compound  space group  method  result
tetragonal Al4 Pd3 Y2 Zn1  P-4m2, #115  DFT-r2SCAN  conventional cell volume (10 atoms) 184.2 Å³; volume per atom 18.42 Å³
β-Ti₃Au  Pm-3n, #223  MACE-MPA-0 (machine-learned potential)  volume of the unit cell (8 atoms) 131.8 Å³
hexagonal C3 Ca3 Se1  P-6m2, #187  DFT-HSE06  unit cell volume (Z = 1) 133.6 Å³
cubic Ag1 Ga1 Pt1 Ru1  F-43m, #216  DFT-PBEsol  unit cell volume (16 atoms) 234.7 Å³
hexagonal yttrium disilicide  -  DFT-PBE  volume of the conventional unit cell 57.66 Å³; number of formula units Z 1; volume per atom 19.22 Å³
triclinic Ca1 O18 V13  P1, #1  r2SCAN+U  unit cell volume (Z = 1) 342.7 Å³
orthorhombic Au1 O3 Ru1  Pmmm, #47  BEEF-vdW  unit cell volume 62.64 Å³; number of atoms in the cell 5
orthorhombic ruthenium monoboride (RuB)  Immm, #71  PET-OMAD-S (machine-learned potential)  conventional cell volume (Z = 4) 80.99 Å³
LaRh2SiAs  I4mm  r2SCAN+SOC  unit cell volume (Z = 2) 179.6 Å³
monoclinic ruthenium monoaluminide (RuAl)  P2/m, #10  SG4  volume of the unit cell (2 atoms) 26.35 Å³
trigonal Co1 Cu9 Sb2  P-3m1, #164  DFT-r2SCAN  unit-cell volume (12 atoms) 162.0 Å³; volume per atom 13.50 Å³
Li5TaO5  C2/m  PET-MAD-S 1.6 (machine-learned potential)  unit cell volume (22 atoms) 213.0 Å³
hexagonal InGaO3  P63/mmc  PET-MAD-S 1.6 (machine-learned potential)  unit-cell volume (Z = 2) 114.9 Å³; volume per atom 11.49 Å³
rhombohedral Mg3 S8 V2  R-3m, #166  DFT-r2SCAN  volume of the unit cell (hexagonal axes, 39 atoms) 846.1 Å³; volume per atom 21.69 Å³
tetragonal Co6 Mo1 Ta1  P4/mmm, #123  EAM (force field)  volume of the conventional unit cell (Z = 1) 98.36 Å³
hexagonal Co3 Ga1 Sc2  P6₃/mmc, #194  PET-OMat-S (machine-learned potential)  conventional cell volume 171.1 Å³; number of atoms in the cell 12
tetragonal Br4 Fr5 H1  I4/m, #87  PET-MAD-S 1.6 (machine-learned potential)  unit cell volume (20 atoms) 933.5 Å³
Pb3SnTi2O9  Cm  r2SCAN+SOC  unit cell volume (Z = 2) 392.5 Å³
orthorhombic Cs1 In1 Te3 Zn1  Pmn2₁, #31  DFT-r2SCAN  unit cell volume (12 atoms) 459.5 Å³
BiSbS3  Pnma  r2SCAN+rVV10  volume of the unit cell 496.2 Å³; number of formula units Z 4
PbTiO3  R3m  DFT-PBEsol  cell volume (hexagonal axes) 184.2 Å³; number of atoms in the cell 15
orthorhombic B2 Co2 Mg1  Cmmm, #65  DFT-r2SCAN  volume of the unit cell (10 atoms) 97.00 Å³
CdSnAs2  Ama2  DFT-r2SCAN  volume of the conventional unit cell (32 atoms) 914.2 Å³; volume per atom 28.57 Å³
tetragonal P2 Rh2 Sr1  I4/mmm, #139  DFT (LDA)  cell volume V (Z = 2) 174.0 Å³